Computed values

| compound | symmetry | theory | compression modulus [GPa] |
|---|---|---|---|
| NaSr2AsO4 | Pmn21 | r2SCAN | 66 |